Computed values

With SevenNet-0 (machine-learned potential), we obtain for CoCu8 (I4/mmm) a lowest optical phonon at the zone centre (negative if imaginary) of 123.5 cm⁻¹.
With LDA, we obtain for inverse perovskite La3InO a lowest optical phonon at the zone centre (negative if imaginary) of 90.23 cm⁻¹.
Calculations on ilmenite-type zinc metastannate (R-3) with rigid-ion Morse (force field) yield a lowest optical phonon at the zone centre (negative if imaginary) of 128.8 cm⁻¹.
Calculations on Ti5Pd (Cmmm) (+3% uniaxial strain along [100], other dimensions held) with r2SCAN yield a lowest optical phonon at the zone centre (negative if imaginary) of 39.15 cm⁻¹.
With r2SCAN, we obtain for gamma-cesium lead iodide (-1.6% uniaxial strain along [100]) a lowest optical phonon at the zone centre (negative if imaginary) of 16.78 cm⁻¹.
With PBEsol+D3(BJ), we obtain for BaZnAsI (R-3m) a lowest optical phonon at the zone centre (negative if imaginary) of 27.91 cm⁻¹.
With SevenNet-l3i5 (machine-learned potential), we obtain for Mn4Fe3Ni (P-4m2) a lowest optical phonon at the zone centre (negative if imaginary) of 142.0 cm⁻¹.
Calculations on Cd3Zn2S3Se2 (R3m) with PBEsol yield a lowest optical phonon at the zone centre (negative if imaginary) of 28.65 cm⁻¹.
Calculations on Co5Ni2Si2Ge2 (P3m1) with MACE-MPA-0 (machine-learned potential) yield a lowest optical phonon at the zone centre (negative if imaginary) of 76.91 cm⁻¹.
Calculations on CdHg4Se4Te (Cm) with MACE-MPA-0 (machine-learned potential) yield a lowest optical phonon at the zone centre (negative if imaginary) of 22.50 cm⁻¹.
With SevenNet-0 (machine-learned potential), we obtain for Ge7C (Cm) (remark: doubtful: it relaxed to a cell whose proportions differ from the given one's by over 8%) a lowest optical phonon at the zone centre (negative if imaginary) of 48.27 cm⁻¹.
With r2SCAN, we obtain for FeRh4ZnCd2 (P4/mmm) (remark: not the ground state) a lowest optical phonon at the zone centre (negative if imaginary) of 55.01 cm⁻¹.